{"compound": "tetragonal Ti2La3Ge4N11", "space_group": "P42bc, No. 106", "method": "r2SCAN", "M_tot [μB per formula unit]": 0.00}
{"compound": "hexagonal radium oxide (RaO)", "space_group": "P63/mmc, No. 194", "method": "r2SCAN", "magnetic moment per formula unit [μB]": 0.00}
{"compound": "tetragonal CdGaFe6", "space_group": "P4/mmm, No. 123", "method": "BEEF-vdW", "remark": "another spin order may be lower", "total magnetic moment [μB per formula unit]": 14.63}
{"compound": "V3AsN", "space_group": "Cmcm", "method": "PBEsol", "magnetic moment [μB per formula unit]": 0.00}